Calculated properties

When copper iron selenide (CuFeSe2) in P-42m, #111 is calculated with vdW-DF3-opt2 (remark: in its own antiferromagnetic order), the net magnetic moment is 0.00 μB/formula unit.
We ran r²SCAN+U on NiAlCrO4 in P4_122, #91 and found that its net magnetic moment is 0.00 μB/formula unit.
We ran r2SCAN on PaNpO2F6 in R-3 (remark: the magnetic order is undecided) and found that its net magnetic moment is 2.0 μB/formula unit.
When Fe2Ga in P-3m1 is calculated with PBEsol, the net magnetic moment is 4.38 μB/formula unit.
We ran r²SCAN+U on Li2FeO2 in P4_2/nmc, #137 and found that its net magnetic moment is 0.00 μB/formula unit.
We ran LDA on TiReS3Se in P3m1, #156 and found that its net magnetic moment is 0.00 μB/formula unit.
We ran r2SCAN on Na2Mg4Hg5 in Ibam, #72 and found that its net magnetic moment is 0.00 μB/formula unit.
We ran HSE06 on NaLiLu2O4 in C2/c, #15 and found that its net magnetic moment is 0.00 μB/formula unit.
When Hf6NiSb2 in P-62m, #189 is calculated with r²SCAN+rVV10, the net magnetic moment is 0.00 μB/formula unit.
When MnAl2Si in P6_3/mmc, #194 is calculated with r2SCAN, the net magnetic moment is 0.00 μB/formula unit.
When TiWCoAl3 in Amm2, #38 is calculated with PBE, the net magnetic moment is 0.43 μB/formula unit.
When LiGaSi2N4 in I-42m, #121 is calculated with r2SCAN, the net magnetic moment is 0.00 μB/formula unit.
We ran r²SCAN+rVV10 on Ni(C2H8N2)(C2O4) in C2/m, #12 and found that its net magnetic moment is 0.00 μB/formula unit.
We ran r²SCAN+rVV10 on IrBr2Cl2 in P2/m, #10 and found that its net magnetic moment is 0.00 μB/formula unit.
We ran r2SCAN on YbNi2Al3 in P6/mmm, #191 and found that its net magnetic moment is 0.00 μB/formula unit.
When CaIrZn3 in P4/nmm is calculated with r2SCAN, the net magnetic moment is 0.00 μB/formula unit.
When PbY2Te4 in P2/m is calculated with r²SCAN+rVV10, the net magnetic moment is 0.00 μB/formula unit.
When CsFeAlF6 in Imma is calculated with PBE+U, the net magnetic moment is 0.00 μB/formula unit.
We ran r2SCAN on CaRu2Si in Pnma, #62 and found that its net magnetic moment is 0.00 μB/formula unit.
We ran r²SCAN+rVV10 on BaZnSbF in P4/nmm, #129 and found that its net magnetic moment is 0.00 μB/formula unit.
When MgMnZn6 in Pmm2, #25 is calculated with r2SCAN, the net magnetic moment is 3.79 μB/formula unit.
When Ti2SnO5 in P-3 is calculated with r²SCAN+rVV10, the net magnetic moment is 0.00 μB/formula unit.
When VNbO4 in C2/m is calculated with LDA (remark: other calculations of this phase find no net moment), the net magnetic moment is 1.99 μB/formula unit.
When MnWCl7 in P1, #1 is calculated with r²SCAN+rVV10, the net magnetic moment is 0.00 μB/formula unit.
When TiCoRhAl in I-4m2, #119 is calculated with HSE06 (remark: another spin order may be lower), the net magnetic moment is 1.0 μB/formula unit.
We ran SCAN on CaCrO2 in P4/mmm, #123 (remark: not the ground state) and found that its net magnetic moment is 3.41 μB/formula unit.
We ran r2SCAN on MnRu3Al2 in Cmmm, #65 and found that its net magnetic moment is 2.45 μB/formula unit.
We ran r2SCAN on CoIn2PbO6 in R3, #146 (remark: another spin order may be lower) and found that its net magnetic moment is 3.05 μB/formula unit.
We ran HSE06+D3 on Bi2Te3 in R-3m and found that its net magnetic moment is 0.00 μB/formula unit.
When Mo3CrN4 in R-3m, #166 is calculated with PBEsol (remark: doubtful; another spin order may be lower), the net magnetic moment is 2.66 μB/formula unit.
We ran r²SCAN+rVV10 on lithium niobite (LiNbO2) and found that its net magnetic moment is 0.00 μB/formula unit.
When Lu(BF4)F2 in P-4m2, #115 is calculated with r2SCAN, the net magnetic moment is 0.00 μB/formula unit.